CuPSe2 in R3m, No. 160 by SevenNet-0 (machine-learned potential) → volume of the conventional unit cell (hexagonal axes) 273.6 Å³, number of formula units Z 3
CaAg5SbO6 in P-31c by r2SCAN → volume of the conventional unit cell 373.4 Å³, number of formula units Z 2
In5Mo6O19 in P321 by r2SCAN → volume of the conventional unit cell (Z = 1) 361.8 Å³
rock-salt ZnTe in Fm-3m by AM05 → volume of the conventional unit cell (Z = 4) 179.4 Å³